Simulation summary

trigonal Sr5Ta4O15 in P-3m1; GW (G0W0 from r2SCAN); theoretical band-gap energy: 5.15 eV [lab value: band gap 4.75 eV (hexagonal, powder)]
tetragonal Mg2SnSiP4 in I-4, Mg on the Sn site, at the chemical potential limit most favorable to the defect; r2SCAN with HSE06 band edges (remark: further charges may be stable); ΔHf (EF = E_VBM + Eg/2): 1.69 eV
orthorhombic Mg3ZnSe2S2 in Cmm2, 1:1 superlattice; vdW-DF2; energy at which optical absorption first reaches 10 per micrometre: 3.189 eV; reflectivity at 589 nm: 19.80 %; real part of the complex refractive index at 589 nm: 2.603; extinction coefficient at 589 nm: 0.027; real part of the complex refractive index at 193 nm: 2.031; extinction coefficient at 193 nm: 1.571
yttrium indium oxide/lead zirconate heterostructure (substrate: BiScO3(001)); a dielectric-dependent hybrid + spin-orbit coupling; valence band offset (YInO3 relative to PbZrO3): -0.693 eV; theoretical bandgap of YInO3: 4.778 eV; theoretical bandgap of PbZrO3: 3.343 eV